* alpha-Si3N4 (space group P31c), Li on Si's site, site 6c at 0.08 0.51 0: r²SCAN with HSE06 band edges unpaired electron count at charge -3 0.00
* Ruddlesden–Popper Zr2Ba3O7, barium-site lanthanum (La(Ba)), crystallographic site 4e, x/a = 0, y/b = 0, z/c = 0.19: r²SCAN with HSE06 band edges (remark: further charges may be stable) unpaired electron count at charge +1 0.00, unpaired electron count at charge 0 1
* SnSrS3 (space group Pnma), tin-site manganese (Mn(Sn)): r²SCAN with HSE06 band edges (remark: further charges may be stable) unpaired electron count at charge 0 3, unpaired electron count at charge -1 4
* cotunnite HfO2 (space group Pnma), N on O's site, site 4c at 0.48 0.25 0.84: r²SCAN with HSE06 band edges (remark: further charges may be stable) unpaired electron count at charge +3 0.00, unpaired electron count at charge +2 1, unpaired electron count at charge +1 0.00, unpaired electron count at charge 0 1, unpaired electron count at charge -1 0.00